Computed values

At the r2SCAN level, hexagonal Ga2Se3O9 in P6_3/m, hexagonal shows a G-modulus of 23.5 GPa, a modulus of elasticity in tension of 61.0 GPa, a Poisson ratio of 0.30, a ρ_calc of 3.49 g/cc, a bulk modulus of elasticity of 49.2 GPa and a universal elastic anisotropy index of 1.4.

At the r²SCAN+U level, rhombohedral MnNi3Mg3O8 in R-3m, rhombohedral shows a G-modulus of 104 GPa, a modulus of elasticity in tension of 259 GPa, a Poisson ratio of 0.24, a ρ_calc of 4.92 g/cc, a bulk modulus of elasticity of 167 GPa and a universal elastic anisotropy index of 0.01.

At the r2SCAN level, monoclinic Zn7Au4La3 in C2/m, monoclinic shows a G-modulus of 27.5 GPa, a modulus of elasticity in tension of 74.7 GPa, a Poisson ratio of 0.36, a ρ_calc of 9.83 g/cc, a bulk modulus of elasticity of 86.5 GPa and a universal elastic anisotropy index of 0.52.

At the PBEsol level, rhombohedral AlBe3CuO5 in R3m, rhombohedral shows a G-modulus of 117 GPa and a modulus of elasticity in tension of 295 GPa.

According to r2SCAN, monoclinic GaAu2Mg8 in C2/m, monoclinic has a G-modulus of 27.0 GPa, a modulus of elasticity in tension of 69.6 GPa, a Poisson ratio of 0.29, a ρ_calc of 5.00 g/cc, a bulk modulus of elasticity of 54.2 GPa and a universal elastic anisotropy index of 1.1.

At the r²SCAN+rVV10 level, TlIn5S6 in P21/m shows a G-modulus of 20.3 GPa, a modulus of elasticity in tension of 52.3 GPa, a Poisson ratio of 0.29, a ρ_calc of 5.36 g/cc, a bulk modulus of elasticity of 40.1 GPa and a universal elastic anisotropy index of 0.64.

According to PBEsol, trigonal V2C in P-3m1, trigonal has a G-modulus of 78 GPa and a modulus of elasticity in tension of 210 GPa.

According to r2SCAN, orthorhombic CoHf5As3 in Pnma, orthorhombic has a G-modulus of 84.6 GPa, a modulus of elasticity in tension of 213 GPa, a Poisson ratio of 0.26, a ρ_calc of 11.8 g/cc, a bulk modulus of elasticity of 148 GPa and a universal elastic anisotropy index of 0.21.

At the r2SCAN level, orthorhombic K2SrCuN6O12 in Fmmm, orthorhombic shows a G-modulus of 13.9 GPa, a modulus of elasticity in tension of 36.9 GPa, a Poisson ratio of 0.32, a ρ_calc of 2.85 g/cc, a bulk modulus of elasticity of 34.5 GPa and a universal elastic anisotropy index of 2.0.

According to r²SCAN+D4, SbTe in P-3m1 has a G-modulus of 20 GPa and a modulus of elasticity in tension of 49 GPa.

According to r2SCAN, tetragonal Al2FeB2 in P4/mbm, tetragonal has a G-modulus of 135.3 GPa and a modulus of elasticity in tension of 330 GPa.

According to r2SCAN, tetragonal Ga2ZnCu4Ti in P4/mmm, tetragonal has a G-modulus of 53.6 GPa, a modulus of elasticity in tension of 142 GPa, a Poisson ratio of 0.33, a ρ_calc of 8.02 g/cc, a bulk modulus of elasticity of 138 GPa and a universal elastic anisotropy index of 1.5.

At the r2SCAN level, hexagonal Bi2PtZr6 in P-62m, hexagonal shows a G-modulus of 59 GPa and a modulus of elasticity in tension of 151 GPa.

According to r²SCAN+rVV10, Ba3TeSe2 in P-3m1 has a G-modulus of 21.7 GPa, a modulus of elasticity in tension of 54.6 GPa, a Poisson ratio of 0.26, a ρ_calc of 5.04 g/cc, a bulk modulus of elasticity of 37.6 GPa and a universal elastic anisotropy index of 1.2.

At the r2SCAN level, monoclinic Mo4HfZn2N8 in P2/m, monoclinic shows a G-modulus of 141 GPa and a modulus of elasticity in tension of 360 GPa.

At the r2SCAN level, Sr2Ca6Rh in Fm-3m shows a G-modulus of 8.9 GPa, a modulus of elasticity in tension of 22.7 GPa, a Poisson ratio of 0.28, a ρ_calc of 2.32 g/cc, a bulk modulus of elasticity of 16.9 GPa and a universal elastic anisotropy index of 1.2.

According to r2SCAN, rhombohedral Hf2CO in R-3m, rhombohedral has a G-modulus of 124 GPa and a modulus of elasticity in tension of 314 GPa.

At the r2SCAN level, monoclinic GaCdCuS3 in Cm, monoclinic shows a G-modulus of 27.7 GPa, a modulus of elasticity in tension of 74.0 GPa, a Poisson ratio of 0.33, a ρ_calc of 4.58 g/cc, a bulk modulus of elasticity of 74.2 GPa and a universal elastic anisotropy index of 1.0.

At the r2SCAN level, cubic Ga2Ni6Gd3 in Im-3m, cubic shows a G-modulus of 54.8 GPa, a modulus of elasticity in tension of 141 GPa, a Poisson ratio of 0.28, a ρ_calc of 9.13 g/cc, a bulk modulus of elasticity of 108 GPa and a universal elastic anisotropy index of 0.47.

At the r2SCAN level, RbAuO2 in Cmcm shows a G-modulus of 14 GPa and a modulus of elasticity in tension of 38 GPa.

According to r²SCAN+U, Mg2CrO2(BO3) in Pbam has a G-modulus of 99.1 GPa, a modulus of elasticity in tension of 250 GPa, a Poisson ratio of 0.26, a ρ_calc of 3.78 g/cc, a bulk modulus of elasticity of 173 GPa and a universal elastic anisotropy index of 0.85.

According to r2SCAN, hexagonal AlCu3Nb2 in P6_3/mmc, hexagonal has a G-modulus of 80.0 GPa, a modulus of elasticity in tension of 208 GPa, a Poisson ratio of 0.30, a ρ_calc of 7.94 g/cc, a bulk modulus of elasticity of 175 GPa and a universal elastic anisotropy index of 0.09.

At the r²SCAN+U level, trigonal Nb6Mn3O11 in P-3m1, trigonal shows a G-modulus of 77 GPa and a modulus of elasticity in tension of 203 GPa.

At the r2SCAN level, tetragonal Cu2LaSi2 in I4/mmm, tetragonal shows a G-modulus of 72.6 GPa, a modulus of elasticity in tension of 179 GPa, a Poisson ratio of 0.24, a ρ_calc of 6.28 g/cc, a bulk modulus of elasticity of 113 GPa and a universal elastic anisotropy index of 0.30.

At the r2SCAN level, orthorhombic In2Au2AgMgY3 in Amm2, orthorhombic shows a G-modulus of 38.6 GPa, a modulus of elasticity in tension of 100 GPa, a Poisson ratio of 0.30, a ρ_calc of 8.27 g/cc, a bulk modulus of elasticity of 82.5 GPa and a universal elastic anisotropy index of 0.93.

According to r2SCAN, rhombohedral PaLaC2 in R-3m, rhombohedral has a G-modulus of 59 GPa and a modulus of elasticity in tension of 153 GPa.

According to r2SCAN, rhombohedral AlNi2Fe6 in R-3, rhombohedral has a G-modulus of 79 GPa and a modulus of elasticity in tension of 206 GPa.

According to r2SCAN, osarsite (OsAsS) in P21/c has a G-modulus of 129 GPa and a modulus of elasticity in tension of 313 GPa.

At the r2SCAN level, monoclinic Sn5Ga2Y4 in P2/m, monoclinic shows a G-modulus of 43.5 GPa, a modulus of elasticity in tension of 108 GPa, a Poisson ratio of 0.24, a ρ_calc of 6.53 g/cc, a bulk modulus of elasticity of 67.9 GPa and a universal elastic anisotropy index of 0.08.

According to r²SCAN+rVV10, monoclinic TaMnS4 in C2/m, monoclinic has a G-modulus of 24.4 GPa, a modulus of elasticity in tension of 60.1 GPa, a Poisson ratio of 0.23, a ρ_calc of 5.14 g/cc, a bulk modulus of elasticity of 31.8 GPa and a universal elastic anisotropy index of 2.9.

According to r²SCAN+rVV10, Ag2InGaTe2Se2 in C2 has a G-modulus of 14.2 GPa, a modulus of elasticity in tension of 39.0 GPa, a Poisson ratio of 0.37, a ρ_calc of 5.86 g/cc, a bulk modulus of elasticity of 50.0 GPa and a universal elastic anisotropy index of 0.88.

At the r²SCAN+rVV10 level, orthorhombic AuBaAs2 in Cmcm, orthorhombic shows a G-modulus of 27.3 GPa, a modulus of elasticity in tension of 72.3 GPa, a Poisson ratio of 0.32, a ρ_calc of 8.13 g/cc, a bulk modulus of elasticity of 68.1 GPa and a universal elastic anisotropy index of 0.19.